- InTe [R-3m], N on Te's site, in the growth that favours it most: r²SCAN+rVV10 with HSE06 band edges formation energy for EF in the middle of the band gap 2.26 eV
- Sm(IO3)3 [P2_1/c, No. 14], N_O, position 4e, fractional coordinates 0.36, 0.66, 0.05, with the crystal's decomposition phases as atomic reservoirs: r²SCAN with HSE06 band edges formation energy for EF in the middle of the band gap 4.86 eV
- CdAlSbTe [R3m], Te vacancy, in the growth that favours it most: r²SCAN+rVV10 with HSE06 band edges (remark: further charges may be stable) formation energy for EF in the middle of the band gap 1.44 eV
- CaSc2O4 [Fd-3m, No. 227], Zr_Sc, growth conditions giving the lowest defect formation energy: r²SCAN with HSE06 band edges (remark: further charges may be stable) formation energy for EF in the middle of the band gap -1.45 eV
- ordered W0.75Mo0.25S2 [P-6m2, No. 187], V_S, Wyckoff site 2h, x = 1/3, y = 2/3, z = 0.44, optimal growth conditions for forming this defect: r²SCAN+rVV10 with HSE06 band edges formation energy for EF in the middle of the band gap 1.69 eV
- ordered In0.2Al0.8Sb [Imm2, No. 44], H_i, growth conditions giving the lowest defect formation energy: r²SCAN+rVV10 with HSE06 band edges formation energy for EF in the middle of the band gap 1.54 eV
- Y2ZnS4 [Pnma, No. 62], V_Zn, growth conditions giving the lowest defect formation energy: r²SCAN with HSE06 band edges formation energy for EF in the middle of the band gap 0.74 eV
- CuZn3InS5 [P1, No. 1], V_Zn, 1a position (0.99, 0.4, 0.79), optimal growth conditions for forming this defect: r²SCAN with HSE06 band edges (remark: further charges may be stable) formation energy for EF in the middle of the band gap 0.71 eV
- KCa4(BO3)3 [Ama2, No. 40], V_O, Wyckoff position 4b at (0.25, 0.03, 0.59), most favourable chemical potential limit for the defect: r²SCAN with HSE06 band edges (remark: further charges may be stable) formation energy for EF in the middle of the band gap 0.67 eV
- CsCdP3O9 [Pnma, No. 62], V_O, 4c site (0.36, 0.25, 0.57), most favorable growth conditions for this defect: r²SCAN with HSE06 band edges (remark: further charges may be stable) formation energy for EF in the middle of the band gap 1.07 eV
- Al2GeSe [I-42d, No. 122], V_Al, growth conditions giving the lowest defect formation energy: r²SCAN with HSE06 band edges formation energy for EF in the middle of the band gap 2.06 eV
- Cu2MgGeTe4 [I-42m], Zn on Cu's site, in the growth that favours it most: r²SCAN+rVV10 with HSE06 band edges formation energy for EF in the middle of the band gap 0.39 eV
- stannite Cu2HgGeS4 [I-42m], F on S's site, in the growth that favours it most: r²SCAN with HSE06 band edges formation energy for EF in the middle of the band gap 0.96 eV
- Cs3LiTi7O16 [P1, No. 1], O_i, growth conditions giving the lowest defect formation energy: r²SCAN with HSE06 band edges formation energy for EF in the middle of the band gap 1.84 eV
- KTaP2O6(P2O7) [P2_12_12_1, No. 19], V_O, 4a position (0.1, 0.4, 0.92), optimal growth conditions for forming this defect: r²SCAN with HSE06 band edges (remark: further charges may be stable) formation energy for EF in the middle of the band gap 0.61 eV
- BiSb3Se6 [P2_1/m, No. 11], V_Sb, Wyckoff site 2e at 0.59, 0.25, 0.64, growth conditions giving the lowest defect formation energy: r²SCAN+rVV10 with HSE06 band edges formation energy for EF in the middle of the band gap 0.12 eV